First-principles data

Calculations on Pb₂GeO₄ (space group P4₂/mbc) with DFT (r2SCAN) yield a surface energy weighted by Wulff facet area fractions of 0.35 J m-2, an ECS flatness of 1, an elongation of the crystal's equilibrium form of 1.18 and a formation energy of a 5-nanometer particle of -1.451 eV/atom. With r2SCAN+rVV10, we obtain for RbBiSn2Cl8 (space group P-1) a hull distance of 57 meV/atom, a cohesive energy E_c of 3.11 eV/atom, a ρ_calc of 3.62 g cm⁻³ and a SOC-corrected formation energy of -1.336 eV/atom.